Calculated properties

monoclinic K3Ce2DySe6 (C2/m) | r²SCAN+rVV10 | net magnetic moment excluding Dy 4f moments: 0.00 μB per formula unit